compound	theory	remark	result
hexagonal ZnO (10-10)/orthorhombic ZnGeN2 (100)	r²SCAN+rVV10	-	work of separation 3.17 J/m²; shortest distance across 1.85 Å; interface dipole -0.49 eV
R-3m NaHoS2(0001) on P63/mmc TlInS2(0001)	r²SCAN+rVV10	-	work of separation 0.93 J/m²; shortest distance across 3.01 Å; interface dipole -2.05 eV
cubic ZrC (100)/monoclinic TaAs2 (20-1)	r²SCAN+rVV10	-	work of separation 1.66 J/m²; shortest distance across 2.07 Å; contact potential -0.974 eV
tetragonal Ba2CaWO6 (112)/rhombohedral GeTe (11-20)	r²SCAN+rVV10	-	work of separation 0.925 J/m²; shortest distance across 1.84 Å; interface dipole -1.31 eV
TiN (001) on AlF3 (01−12) (rhombohedral trifluoride structure)	r²SCAN+rVV10	this method failed a lab check: a work of adhesion's change between two substrates	work of separation 0.44 J/m²; work of adhesion (at most twice the metal's surface energy) 0.44 J/m²; contact angle 139 degrees
Ag(111) on Zr-ended Zr2SnC(0001) (211 MAX structure)	r²SCAN+rVV10	-	work of separation 2.94 J/m²; work of adhesion (at most twice the metal's surface energy) 2.48 J/m²; contact angle 0 degrees; spacing 2.53 Å
La (111) on W-terminated WC (0001) (tungsten carbide structure)	r²SCAN+rVV10	this method failed its lab check	work of separation 2.78 J/m²; work of adhesion (at most twice the metal's surface energy) 1.70 J/m²; contact angle 0 degrees
orthorhombic Cu3Sn (021)/cubic CoSi (100)	r²SCAN+rVV10	-	work of separation 2.46 J/m²; shortest distance across 2.27 Å; contact potential -0.06 eV